First-principles data

| Formula | Space group | System | Method | Result |
|---|---|---|---|---|
| MnRuAl | P4/nmm | - | DFT-r2SCAN | density of states within about 0.2 eV of the Fermi level 0.992 states/eV per atom; shear modulus (Hill average) 138.2 GPa; Young's modulus (Hill average) 347.0 GPa; elastic constant C11 386.9 GPa; elastic constant C12 135.2 GPa; elastic constant C13 190.5 GPa |
| In1 Lu1 Mg2 Y2 | No. 164 | -1.5% biaxial strain in the (0001) plane | BLYP | density of states within about 0.2 eV of the Fermi level 0.853 states/eV per atom; energy relative to the unstrained cell 4.652 meV/atom; mean in-plane stress, positive in tension -1.857 GPa |
| Bi1 O1 Te1 | No. 139 | - | AM05 | density of states within about 0.2 eV of the Fermi level 0.155 states/eV per atom |
| Nb2W3Ta4 | P-3m1 | - | DFT-HSE06 | density of states within about 0.2 eV of the Fermi level 0.766 states/eV per atom |
| Bi1 Ca3 O6 | No. 148 | on the lattice of Sr3BiO6 | DFT-r2SCAN | density of states within about 0.2 eV of the Fermi level 1.484 states/eV per atom |
| As1 La2 O2 | No. 139 | - | DFT-PBEsol | density of states within about 0.2 eV of the Fermi level 0.214 states/eV per atom; shear modulus (Hill average) 29.14 GPa; Young's modulus (Hill average) 76.62 GPa; elastic constant C11 126.4 GPa; elastic constant C12 55.90 GPa; elastic constant C13 38.02 GPa |
| Co4 Fe2 Mn1 Pt2 | No. 156 | - | rVV10 | density of states within about 0.2 eV of the Fermi level 1.327 states/eV per atom; spin polarisation near the Fermi level -37.82 %; largest spin moment on one atom 2.647 μB |
| Cu4STe3 | P4mm | on the lattice of Fe4STe3 | rev-vdW-DF2 | density of states within about 0.2 eV of the Fermi level 0.548 states/eV per atom |